DFT results

Pb3C2Ge in P3m1, #156 | rev-vdW-DF2 | volume of the conventional unit cell 277.2 Å³ | number of atoms in the cell 12